Simulation summary

GaAl5P5As in Cm, no. 8 / PBEsol / volume 20.8 Å³/atom
HfWO4 in Cmmm, no. 65 / PET-OMat-S (machine-learned potential) (remark: doubtful: it relaxed to a cell whose proportions differ from the given one's by over 8%) / volume 12.6 Å³/atom
TiV2O6 in Cm, no. 8 / r²SCAN+U / volume 10.9 Å³/atom
Sc3In3Sn2GeAl3 in P-1, no. 2 / HISS / volume 20.5 Å³/atom